r2SCAN predicts that Pd3Pt3Al2 (space group Pmmm) has a distance between nearest palladium atoms of 2.73 angstrom, a Pt–Al nearest-neighbor distance of 2.73 angstrom and a Pd–Pt nearest-neighbor distance of 2.74 angstrom.

r2SCAN gives Ti6Co2Pt (space group Immm) a plasma frequency ωp of 1.70 eV, a root-mean-square Fermi velocity of 1.39 ×10⁵ m/s, a ρλ of 26.3 ×10⁻¹⁶ Ω m², a minimum plasma frequency of 1.24 eV, a maximum plasma energy ħω_p of 2.11 eV and a figure of merit ρλ along the optimal transport axis of 19.6 ×10⁻¹⁶ Ω m².